According to DFT (r2SCAN), amorphous Co31Ni26Fe23B20 (remark: a learned potential made the glass; this method failed its lab check) has a vibrational thermal conductivity at 300 K of 0.87 W/(m K).